Calculated properties

Crystal	Symmetry	Method	Calculated band gap [eV]
HgSnSeTe	P4/mmm	rVV10	0.00